Computed values

CuRhSb6 [C2/m] was studied in r2SCAN+rVV10, where its mean Bader charge (Rh) equals -0.61 e, its mean Bader charge (Cu) equals -0.06 e and its mean Bader charge (Sb) equals 0.11 e.

GaLa3Ge [Pmmn] was studied in r2SCAN, where its mean Bader charge (La) equals 1.04 e, its mean Bader charge (Ga) equals -1.43 e and its mean Bader charge (Ge) equals -1.69 e.

PtTeBr2 [P-1] was studied in r2SCAN+rVV10, where its mean Bader charge (Pt) equals -0.14 e, its mean Bader charge (Te) equals 0.81 e and its mean Bader charge (Br) equals -0.34 e.

Within r2SCAN, Fe6GeB2 [Immm] is found to have a mean Bader charge (Fe) of 0.31 e, a mean Bader charge (Ge) of -0.41 e and a mean Bader charge (B) of -0.72 e.

U3NaRb3S8 [R-3m] was studied in r2SCAN+rVV10, where its mean Bader charge (Rb) equals 0.82 e, its mean Bader charge (Na) equals 0.86 e, its mean Bader charge (U) equals 2.11 e and its mean Bader charge (S) equals -1.20 e.

bcc chromium was studied in r2SCAN, where its mean Bader charge (Cr) equals 0.00 e.

Within r2SCAN, Fe2NbB2 [I4/mmm] is found to have a mean Bader charge (Nb) of 1.48 e, a mean Bader charge (Fe) of 0.18 e and a mean Bader charge (B) of -0.92 e.

VSbSe4 [C2/m] was studied in r2SCAN+rVV10, where its mean Bader charge (V) equals 1.45 e, its mean Bader charge (Sb) equals 1.21 e and its mean Bader charge (Se) equals -0.66 e.

Bi4NiPa2 [P-4m2] was studied in r2SCAN+rVV10, where its mean Bader charge (Pa) equals 1.54 e, its mean Bader charge (Ni) equals -0.58 e and its mean Bader charge (Bi) equals -0.63 e.

Cr4Rh2Ir3 [C2/m] was studied in r2SCAN, where its mean Bader charge (Cr) equals 0.91 e, its mean Bader charge (Rh) equals -0.53 e and its mean Bader charge (Ir) equals -0.86 e.

Within r2SCAN, Ga4AuRuY2 [Amm2] is found to have a mean Bader charge (Y) of 1.69 e, a mean Bader charge (Ru) of -1.19 e, a mean Bader charge (Au) of -1.44 e and a mean Bader charge (Ga) of -0.19 e.

Cr2P3 [C2/m] was studied in r2SCAN, where its mean Bader charge (Cr) equals 0.99 e and its mean Bader charge (P) equals -0.66 e.

Hf2Ir5Si3 [Cmc21] was studied in r2SCAN, where its mean Bader charge (Hf) equals 1.85 e, its mean Bader charge (Ir) equals -1.38 e and its mean Bader charge (Si) equals 1.06 e.

Within r2SCAN, PtCoGe4 [R-3m] is found to have a mean Bader charge (Co) of -0.31 e, a mean Bader charge (Pt) of -1.03 e and a mean Bader charge (Ge) of 0.34 e.

Within r2SCAN, Bi2LiKF8 [P-1] is found to have a mean Bader charge (K) of 0.89 e, a mean Bader charge (Li) of 0.93 e, a mean Bader charge (Bi) of 2.27 e and a mean Bader charge (F) of -0.79 e.

Ni2Co6FeY3 [R-3m] was studied in r2SCAN, where its mean Bader charge (Y) equals 1.54 e, its mean Bader charge (Fe) equals -0.41 e, its mean Bader charge (Co) equals -0.54 e and its mean Bader charge (Ni) equals -0.49 e.

Hf4SiC2Sb [P-6m2] was studied in r2SCAN, where its mean Bader charge (Hf) equals 1.70 e, its mean Bader charge (Si) equals -1.26 e, its mean Bader charge (C) equals -2.23 e and its mean Bader charge (Sb) equals -1.07 e.

CuInZrTe3 [P21/m] was studied in r2SCAN+rVV10, where its mean Bader charge (Cu) equals 0.13 e, its mean Bader charge (In) equals 0.59 e, its mean Bader charge (Zr) equals 1.74 e and its mean Bader charge (Te) equals -0.82 e.

Within r2SCAN+U, TiCr2La2BaO9 [Cmmm] is found to have a mean Bader charge (Ba) of 1.56 e, a mean Bader charge (La) of 2.17 e, a mean Bader charge (Cr) of 1.87 e, a mean Bader charge (Ti) of 2.36 e and a mean Bader charge (O) of -1.33 e.

Ca2Au2Al [C2/c] was studied in r2SCAN, where its mean Bader charge (Ca) equals 1.40 e, its mean Bader charge (Au) equals -1.82 e and its mean Bader charge (Al) equals 0.85 e.

Within r2SCAN, La4FeAl [P-1] is found to have a mean Bader charge (La) of 0.72 e, a mean Bader charge (Fe) of -1.27 e and a mean Bader charge (Al) of -1.60 e.

Within r2SCAN, Ru4Nb5Si4 [I4/m] is found to have a mean Bader charge (Nb) of 0.98 e, a mean Bader charge (Ru) of -0.63 e and a mean Bader charge (Si) of -0.59 e.

Within r2SCAN, Eu(CH3ON)2(HCO2)3 [C2] is found to have a mean Bader charge (N) of -1.33 e, a mean Bader charge (H) of 0.26 e, a mean Bader charge (Eu) of 2.24 e, a mean Bader charge (C) of 1.66 e and a mean Bader charge (O) of -1.28 e.

Within r2SCAN, Mg11Cu4In9 [Cmmm] is found to have a mean Bader charge (Mg) of 1.51 e, a mean Bader charge (Cu) of -1.48 e and a mean Bader charge (In) of -1.19 e.